First-principles data

1. amorphous Si55Zr25Ti20 oxide: r²SCAN+rVV10 (remark: a learned potential made the glass) mass density (ρ) 3.29 g/cc
2. LiMgCd (Cmcm): r2SCAN calculated density 4.11 g/cc, atomisation energy per atom 1.65 eV/atom, total DOS at the Fermi energy 0.266 per eV per atom
3. Li3Hf9Ni3Pd5PtAl3Sn6 (Cm): r2SCAN calculated density 10.10 g/cc, energy above the convex hull of competing phases 26 meV/atom, atomisation energy per atom 5.12 eV/atom
4. FeTe (Cmme): r²SCAN+rVV10 calculated density 6.06 g/cc, energy above the convex hull of competing phases -26 meV/atom, atomisation energy per atom 3.82 eV/atom; vs lab value: FeTe (P4/nmm): cohesive energy 650 kJ/mol (heats of formation); FeTe (tetragonal, P4/nmm): density 6.8 g/cm³ (298 K)
5. Y2Sc2ZrP3 (Ama2): r²SCAN+rVV10 calculated density 4.79 g/cc, energy above the convex hull of competing phases 88 meV/atom, atomisation energy per atom 5.53 eV/atom, total DOS at the Fermi energy 0.49 per eV per atom
6. amorphous (Al2O3)0.471(SiO2)0.529: a learned potential mass density (ρ) 2.620 g/cc, number of atoms per unit volume 77.935 atoms/nm³, coordination number averaged over all cations 4.238
7. Ti5MoC2N4 (R3m): r2SCAN calculated density 5.90 g/cc, energy above the convex hull of competing phases 27 meV/atom, atomisation energy per atom 6.77 eV/atom, total DOS at the Fermi energy 0.30 per eV per atom
8. Ca5MgO6 (C2/m): r2SCAN calculated density 3.40 g/cc, energy above the convex hull of competing phases 57 meV/atom, atomisation energy per atom 5.55 eV/atom
9. LiH3S2 (C2/m): HSE06+D3 calculated density 1.248 g/cc, mean NN distance 1.533 Å, cell parameter a 9.536 Å, b lattice parameter 10.37 Å, lattice parameter c 4.211 Å, interaxial angle β in the conventional cell 108.6 degrees
10. YInTe3 (Ama2): r²SCAN+rVV10 (remark: elastically unstable) calculated density 5.16 g/cc
11. Y2NiIn2Sn4 (Cmmm): r2SCAN calculated density 7.20 g/cc, energy above the convex hull of competing phases 18 meV/atom, atomisation energy per atom 3.90 eV/atom, total DOS at the Fermi energy 0.42 per eV per atom
12. PdAs2O6 (P-31m): r2SCAN calculated density 6.15 g/cc, energy above the convex hull of competing phases -22 meV/atom
13. HoErOs2B4 (P21/m): r²SCAN+rVV10 calculated density 12.94 g/cc, energy above the convex hull of competing phases 0 meV/atom, total DOS at the Fermi energy 0.35 per eV per atom
14. amorphous Ge10Te90: r²SCAN+rVV10 (remark: a learned potential made the glass) mass density (ρ) 5.575 g/cc, Young's modulus (Y) 18.305 GPa, average coordination number 2.427, average bond distance 2.786 Å, formation energy per atom (E_form) 0.107 eV/atom
15. Sr6Zn2As2Se5 (R-3m): r²SCAN+rVV10 calculated density 4.83 g/cc, energy above the convex hull of competing phases 11 meV/atom, atomisation energy per atom 4.16 eV/atom
16. amorphous Co66Y5B29 (at.%): r2SCAN (remark: a learned potential made the glass) mass density (ρ) 7.703 g/cc, formation energy per atom (E_form) -0.057 eV/atom